Q: What does r²SCAN+rVV10 shifted to the HSE06 gap give for C12H21CuN2Si (P-1)?
A: The RI (long-wavelength limit) is 1.73, the ε_inf is 2.99, the n at 589 nm is 1.77, the long-wavelength Δn is 0.206, the Δn at 589 nm is 0.243 and the reciprocal dispersive power is 24.

Q: What does r²SCAN give for Ba3AgSbO6 (R-3c)?
A: The average Bader volume per Ag atom is 20.5 Å3, the average Bader volume per Ba atom is 23.7 Å3, the average Bader volume per Sb atom is 9.0 Å3 and the average Bader volume per O atom is 14.1 Å3.

Q: What does r²SCAN give for Ca6Al7O16F (I-42d)?
A: The me* is 0.57 m_0.

Task: estimate the GGA-PBEsol result for the Ba-Ga compound Ba4Ga (I4/m).
Answer: formation energy -0.19 eV per atom

Q: What does r²SCAN+rVV10 give for the (0001) surface of RbGdS2 (R-3m) (ending in half a plane of Rb over S)?
A: The vertical relaxation of surface rubidium (negative towards the centre of the slab) is -0.31 Å.

Q: What does r²SCAN give for ZnInAsS (R3m)?
A: The lattice contribution to the thermal conductivity at 300 K, maximized over direction (Boltzmann equation, r2SCAN functional) is 7.63 W/(m·K).

Task: estimate the HSE result for CsAtCl6 (R-3m).
Answer: calculated band gap 3.46 eV

Task: estimate the r²SCAN result for a (01-18)-oriented surface of Sc-Ni-Al compound ScNi4Al3 (R-3m) (nonmagnetic calculation).
Answer: work function Φ 4.35 eV

Task: estimate the r²SCAN result for TiNb3Ga2C2 (titanium niobium gallium carbide) (P3m1).
Answer: orbital-resolved DOS at EF for Ti 3d (eV⁻¹ per Ti atom) 0.62, orbital-resolved DOS at EF for Nb 4d (eV⁻¹ per Nb atom) 0.60, orbital-resolved DOS at EF for Ga 4s (eV⁻¹ per Ga atom) 0.005, orbital-resolved DOS at EF for Ga 4p (eV⁻¹ per Ga atom) 0.13 and orbital-resolved DOS at EF for C 2p (eV⁻¹ per C atom) 0.052

Task: estimate the r²SCAN+U result for NaFeW2O8 (P2/c).
Answer: W-site Vzz 19.1 ×10²¹ V/m² and W-site field-gradient asymmetry parameter 0.69

Q: What does r²SCAN give for CaAl2C2 (calcium aluminum carbide) (P-3m1)?
A: The effective mass of holes in the a–b plane is 0.68 m_0 and the hole eff. mass (c direction) is 1.2 m_0.

Task: estimate the r²SCAN with HSE06 band edges result for the YGa/cadmium sulfide (0001) contact (remark: this method failed its lab check).
Answer: electron injection barrier -0.66 eV and hole injection barrier 2.82 eV

Task: estimate the r²SCAN+rVV10 with HSE06 band edges result for a Si vacancy in Sr2GaSiP (P2_1/m) (growth conditions giving the lowest defect formation energy) (remark: further charges may be stable).
Answer: E_form at the VBM (q = +4) 2.08 eV, E_form at the VBM (q = +3) 1.52 eV, E_form at the VBM (q = +2) 1.14 eV, E_form at the VBM (q = +1) 1.53 eV and E_form at the VBM (q = 0) 1.96 eV

Task: estimate the r²SCAN with HSE06's shift result for glassy Sb45Ge18S31Se6 (remark: a learned potential made the glass; this method failed a lab check: Tauc gap, between like materials).
Answer: calculated Tauc bandgap Eg 0.649 eV

Q: What does r²SCAN+U give for GaV2O4 (I41/amd)?
A: The max. AM spin splitting is 0.33 eV and the mean altermagnetic spin-splitting energy ⟨ΔE⟩ is 0.060 eV.

Q: What does r²SCAN give for the Co-Pt compound Co4Pt (I4/m)?
A: The interband imaginary permittivity ε″ at 0.5 eV is 107, the interband imaginary permittivity ε″ at 0.75 eV is 63, the interband imaginary permittivity ε″ at 1 eV is 39, the interband imaginary permittivity ε″ at 1.25 eV is 31, the interband imaginary permittivity ε″ at 1.5 eV is 25 and the interband imaginary permittivity ε″ at 2 eV is 21.

Task: estimate the r²SCAN with HSE06's shift result for glassy Hf0.82Si0.13Zr0.05O0.918N0.721 (remark: a learned potential made the glass).
Answer: calculated Tauc bandgap Eg 3.318 eV and refractive index n at λ = 633 nm 2.382

Q: What does r²SCAN give for Cs3SrBiZrTe3 (P2_1)?
A: The magnetic moment is 0.00 μ_B/atom.

Task: estimate the r²SCAN result for the Ru-Ni-Al compound Ru2NiAl3 (P-3m1) (+1.5% equibiaxial strain in (0001)).
Answer: volume per atom 13.0 Å3/atom

Task: estimate the r²SCAN with HSE06 band edges result for a Rb vacancy in Rb2MoO2F4 (Ama2) (4b (0.25, 0.05, 0)) (remark: further charges may be stable).
Answer: (0/−1) level relative to the valence band maximum 1.77 eV and (0/−1) level's depth below the conduction band minimum 3.34 eV

Q: What does WC give for the Nb-Cu-Al compound NbCuAl (P4/nmm)?
A: The calculated band gap is 0.00 eV.

Q: What does GGA-PBEsol give for a (100)-oriented surface of Rh-In-Sn compound Rh4InSn6 (I-42m) (thickness t = 10.3 Å)?
A: The density of states within about 0.2 eV of the Fermi energy is 0.450 states/eV per atom.

Task: estimate the r²SCAN+SOC result for the Au-In-Sn-Bi compound Au2In2SnBi (R3m) (remark: doubtful: it includes the strain energy of another functional's geometry).
Answer: formation energy -0.14 eV per atom

Task: estimate the r²SCAN result for Ho2O2Se (P-3m1) (at 300 kelvin).
Answer: phonon thermal conductivity (κph) 16 W/(m·K), κL (isotopically pure) 16 W/(m·K), polycrystalline lattice thermal conductivity (100 nm grain size) 9.7 W/(m·K), lattice heat diffusivity 7.4 mm²/s, volumetric heat capacity at constant volume 2.12 MJ/(m³ K) and heat-capacity-weighted relative anharmonic linewidth (% of phonon frequency) 1.0